Cs2Pb2Cl5F (Amm2, No. 38) by r2SCAN+rVV10 -> formation energy -2.0 eV atom⁻¹